First-principles data

SnGe₃O₈ (C2/m) by SevenNet-0 (machine-learned potential) => volume of the conventional unit cell 250.0 Å³, number of formula units Z 2, volume per atom 10.42 Å³
Ta₄Ru (I4/m) by r2SCAN+D3(BJ)-ATM => volume of the unit cell (Z = 2) 169.0 Å³
Zr₈Al₃In (Imm2) by MACE-MPA-0 (machine-learned potential) => conventional cell volume (24 atoms) 501.9 Å³
Ga₄C (R-3m) by DFT (r2SCAN) => unit cell volume (hexagonal axes) 836.0 Å³, number of formula units Z 9, volume per atom 18.58 Å³
Hf8C4N (R-3m) by DFT (r2SCAN) => conventional cell volume (hexagonal axes) 583.4 Å³, number of formula units Z 3, volume per atom 14.96 Å³
CaYS₂ (C2/m) by WC => volume of the unit cell (8 atoms) 169.3 Å³
LiRh (P-6m2) by DFT (r2SCAN) => unit cell volume 26.55 Å³, number of formula units Z 1, volume per atom 13.28 Å³
Cu₂MgTiSe₄ (I-42m) by DFT (r2SCAN) => cell volume 365.0 Å³, number of atoms in the cell 16
NaCu2O4 (I41/a) by DFT (r2SCAN) => unit cell volume 313.3 Å³, number of formula units Z 4
ruthenia (P4₂/mnm) by DFT (PBEsol) => unit-cell volume (6 atoms) 61.72 Å³
Ruddlesden-Popper distrontium titanate by rigid-ion Morse (force field) => volume of the conventional unit cell 193.8 Å³, number of formula units Z 2
La₆C₂SnSb (Fm-3m) by hybrid DFT (HSE06) => cell volume 1122 Å³, number of atoms in the cell 40
FeCuAs₂O₆ (R3) by DFT (PBEsol) => volume of the conventional unit cell (hexagonal axes, 30 atoms) 348.1 Å³, volume per atom 11.60 Å³
Nd₂PdGeRu₂O₁₂ (P312) by r2SCAN+rVV10 => cell volume (Z = 1) 229.3 Å³
Ta₇Ir (Im-3m) by vdW-DF-C09 => unit cell volume 273.2 Å³, number of atoms in the cell 16
ScZrIr2 (Cmmm) by mBEEF => volume of the conventional unit cell 135.6 Å³, number of formula units Z 2, volume per atom 16.95 Å³
lithium hexafluoroplumbate(IV) (P4₂/mnm) by HSEsol => cell volume (18 atoms) 209.5 Å³
Pd₂PtSn (P4/mmm) by SevenNet-0 (machine-learned potential) => unit cell volume (4 atoms) 66.48 Å³, volume per atom 16.62 Å³
Zn₅SSe₄ (I4/mmm) by DFT (r2SCAN) => unit cell volume 366.2 Å³, number of atoms in the cell 20
Nb4PtZn (C2/m) by DFT (LDA) => unit cell volume 195.4 Å³, number of atoms in the cell 12
hcp nickel by DFT (r2SCAN) => unit-cell volume (2 atoms) 21.09 Å³, volume per atom 10.55 Å³
Y₃AsS₂ (Immm) by DFT (r2SCAN) => volume of the conventional unit cell (12 atoms) 267.6 Å³
WMo (Cmme) by optPBE-vdW => cell volume V 128.8 Å³, number of formula units Z 4
LaScPb (I4/mmm) by DFT (PBE) => cell volume (Z = 4) 368.4 Å³
ZnNiF6 (R-3) by r2SCAN+rVV10 => unit cell volume (hexagonal axes) 258.2 Å³, number of formula units Z 3, volume per atom 10.76 Å³
Rb₃OI (Pm-3m) by HISS+SOC => unit-cell volume 171.5 Å³, number of formula units Z 1
Rb2ZnSnTe4 (I-42m) by DFT (LDA) => volume of the conventional unit cell 522.8 Å³, number of formula units Z 2
MgAu₂Zn (P4/mmm) by r2SCAN+SOC => unit cell volume (4 atoms) 65.36 Å³
Tb₅As₄Te (Immm) by DFT (r2SCAN) => unit-cell volume 514.2 Å³, number of atoms in the cell 20
PtPd₃Si₂Ge₂ (Cmc2₁) by DFT (PBEsol) => cell volume V 489.3 Å³, number of formula units Z 4
Cd2HgSeTe2 (Imm2) by DFT (PBEsol) => unit cell volume (12 atoms) 388.5 Å³
MgZnTe₂ (R3m) by r2SCAN+rVV10 => volume of the unit cell (hexagonal axes) 368.5 Å³, number of atoms in the cell 12